DFT results

Sc6As2S in C2/m, #12 | r²SCAN | formation energy -1.21 eV/atom
LuCo4Au in F-43m, #216 | r2SCAN+rVV10 | formation energy -0.19 eV/atom
Ca3AgSn3Bi2 in P-62m | r2SCAN+rVV10 | formation energy -0.55 eV/atom
CaCdZn3Se5 in Imm2, #44 | GGA-PBEsol | formation energy -0.82 eV/atom
Y4In3GaO12 in P-1 | r²SCAN | formation energy -2.90 eV/atom
Hf2Nb2CN3 in Pmmm, #47 | r²SCAN | formation energy -1.41 eV/atom
CoPdSe4 in P2/m, #10 | r2SCAN+rVV10 | formation energy -0.33 eV/atom
Sr2UNpS6 in P2_1/c, #14 | r2SCAN+rVV10 | formation energy -2.08 eV/atom
Hf3Zn2 in P4/mmm | r²SCAN | formation energy -0.18 eV/atom
Ba4MnNi3As4N2 in P1, #1 | r²SCAN (remark: doubtful) | formation energy -0.83 eV/atom
Sc6As5Te in C2/m, #12 | r²SCAN | formation energy -1.57 eV/atom
MgFeGe in P4/nmm, #129 | GGA-PBEsol | formation energy -0.22 eV/atom
Ti3V3Ir2 in R32 | r²SCAN | formation energy -0.58 eV/atom
Mg2BeCd3S6 in P3m1 | PET-OMat-S (machine-learned potential) | formation energy -0.90 eV/atom
Ba2MgAu4Sb3 in P-4m2 | r2SCAN+rVV10 | formation energy -0.69 eV/atom
Er2Te4SO14 in P-1 | r²SCAN | formation energy -1.93 eV/atom
Nb6PdRh in Pm-3, #200 | DFT-LDA | formation energy -0.23 eV/atom
BaGdSi4N7 in P6_3mc, #186 | r²SCAN | formation energy -1.43 eV/atom
NbWRuCu5 in Pmm2, #25 | MACE-MPA-0 (machine-learned potential) | formation energy 0.27 eV/atom
Sc2Zr5Al in Amm2, #38 | r²SCAN | formation energy -0.08 eV/atom
WMoTe3Se in P3m1 | r2SCAN+rVV10 | formation energy -0.30 eV/atom
C48H26S2 in C2, #5 | r2SCAN+rVV10 | formation energy 0.17 eV/atom
B2 NiGa in Pm-3m, #221 | MS2 | formation energy -0.37 eV/atom [measured: formation enthalpy -91 kJ/mol (B2)]
TaNi2B2 in Cmc2_1, #36 | r²SCAN | formation energy -0.54 eV/atom